At the DFT (r2SCAN) level, Co$_{2}$Ni [Cmcm] shows a modulus of rigidity of 104 GPa, a Young modulus of 271 GPa, a ν of 0.30, a density of 9.23 g/cm^3, a bulk modulus (K) of 227 GPa and an elastic anisotropy (universal index) of 0.20.

At the r2SCAN+rVV10 level, Ba3Sn2Sb2 [C2/m] shows a modulus of rigidity of 18.7 GPa, a Young modulus of 47.6 GPa, a ν of 0.27, a density of 5.61 g/cm^3, a bulk modulus (K) of 33.8 GPa and an elastic anisotropy (universal index) of 2.2.

According to DFT (r2SCAN), TaPd$_{6}$Ag [P4/mmm] has a modulus of rigidity of 68 GPa and a Young modulus of 182 GPa.

At the DFT (r2SCAN) level, Sc10Ga3Sb3 [Amm2] shows a modulus of rigidity of 59 GPa and a Young modulus of 142 GPa.

At the DFT (r2SCAN) level, CaTe [F-43m] shows a modulus of rigidity of 4 GPa and a Young modulus of 12 GPa.

At the DFT (r2SCAN) level, MgAlO(PO$_{4}$) [P2$_{1}$/c] shows a modulus of rigidity of 52.6 GPa, a Young modulus of 135 GPa, a ν of 0.29, a density of 2.78 g/cm^3, a bulk modulus (K) of 104 GPa and an elastic anisotropy (universal index) of 0.46. Measurements on MgAlO(PO4) (α, monoclinic) find a density of 2.708 g/cm³ (298 K, calculated from X-ray cell).

At the DFT (r2SCAN) level, Y$_{2}$Os$_{3}$BeSi$_{4}$ [P-4m2] shows a modulus of rigidity of 75 GPa and a Young modulus of 194 GPa.

At the r2SCAN+D4 level, As$_{2}$Se$_{3}$ [Pnma] shows a modulus of rigidity of 9 GPa and a Young modulus of 24 GPa. In experiments on As2Se3 (amorphous), the shear modulus is 7.1 GPa (ultrasonic sound velocity) and the Young's modulus is 17.39 GPa.

At the r2SCAN+rVV10 level, Sn$_{3}$O$_{4}$ [C2/m] shows a modulus of rigidity of 31 GPa and a Young modulus of 74 GPa.

According to DFT (r2SCAN), Zr2VMnGe2 [P-4m2] has a modulus of rigidity of 74.3 GPa, a Young modulus of 186 GPa, a ν of 0.25, a density of 6.99 g/cm^3, a bulk modulus (K) of 125 GPa and an elastic anisotropy (universal index) of 1.4.

According to DFT (r2SCAN), La$_{6}$Mg$_{5}$Al [Cmmm] has a modulus of rigidity of 21.5 GPa, a Young modulus of 53.8 GPa, a ν of 0.25, a density of 4.42 g/cm^3, a bulk modulus (K) of 36.0 GPa and an elastic anisotropy (universal index) of 2.7.

According to DFT (r2SCAN), WRhIr$_{2}$ [Ama2] has a modulus of rigidity of 189 GPa, a Young modulus of 482 GPa, a ν of 0.28, a density of 19.5 g/cm^3, a bulk modulus (K) of 359 GPa and an elastic anisotropy (universal index) of 0.08.

According to DFT (r2SCAN), ScPt6Sn [P4/mmm] has a modulus of rigidity of 78.7 GPa, a Young modulus of 211 GPa, a ν of 0.34, a density of 17.3 g/cm^3, a bulk modulus (K) of 219 GPa and an elastic anisotropy (universal index) of 0.25.

At the DFT (r2SCAN) level, Mg$_{6}$Au$_{5}$Sn [Immm] shows a modulus of rigidity of 28.0 GPa, a Young modulus of 75.5 GPa, a ν of 0.35, a density of 9.44 g/cm^3, a bulk modulus (K) of 82.8 GPa and an elastic anisotropy (universal index) of 2.9.

According to DFT (r2SCAN), Ba3Si(BF4)4F6 [P1] has a modulus of rigidity of 16 GPa and a Young modulus of 43 GPa.

According to DFT (r2SCAN), NaTa$_{4}$Ni$_{20}$Cu$_{4}$Te$_{4}$ [P4/mmm] has a modulus of rigidity of 27 GPa and a Young modulus of 71 GPa.

According to DFT (r2SCAN), Sc$_{2}$GeSe [P6$_{3}$/mmc] has a modulus of rigidity of 49 GPa and a Young modulus of 123 GPa.

According to DFT (r2SCAN), Ca$_{3}$Si$_{2}$N$_{2}$ [P2$_{1}$/m] has a modulus of rigidity of 41.6 GPa, a Young modulus of 104 GPa, a ν of 0.25, a density of 2.62 g/cm^3, a bulk modulus (K) of 67.5 GPa and an elastic anisotropy (universal index) of 0.33.

According to DFT (r2SCAN), CoNi [C2] has a modulus of rigidity of 90.5 GPa, a Young modulus of 239 GPa, a ν of 0.32, a density of 9.22 g/cm^3, a bulk modulus (K) of 223 GPa and an elastic anisotropy (universal index) of 0.29. Measurements on CoNi (fcc, Fm-3m) find a shear modulus of 69.6 GPa and a Young's modulus of 183.4 GPa (tensile test).

At the r2SCAN+rVV10 level, Ag$_{2}$CuAsS$_{4}$ [I-42m] shows a modulus of rigidity of 19 GPa and a Young modulus of 52 GPa.

According to DFT (r2SCAN), ScZnGa$_{2}$ [P4/mmm] has a modulus of rigidity of 66.5 GPa, a Young modulus of 160 GPa, a ν of 0.20, a density of 6.29 g/cm^3, a bulk modulus (K) of 89.7 GPa and an elastic anisotropy (universal index) of 0.02.

At the DFT (r2SCAN) level, Co$_{3}$Ir$_{5}$ [C2/c] shows a modulus of rigidity of 137 GPa and a Young modulus of 356 GPa.

According to DFT (r2SCAN), GaGe$_{14}$Sb [F-43m] has a modulus of rigidity of 49 GPa and a Young modulus of 117 GPa.

According to DFT (r2SCAN), MoCrRuPt [Pmmm] has a modulus of rigidity of 134 GPa, a Young modulus of 340 GPa, a ν of 0.26, a density of 12.9 g/cm^3, a bulk modulus (K) of 239 GPa and an elastic anisotropy (universal index) of 0.64.